Simulation summary

G0W0 from HSE06 predicts that rhombohedral ordered ZnTe0.5Se0.5 in R3m has a least direct gap by G0W0 from HSE06 of 2.02 eV and an excess of the least direct gap over the band gap by G0W0 from HSE06 of 0.00 eV. Measurements on ZnTe0.5Se0.5 (alloy, F-43m) find a band gap of 2.3 eV.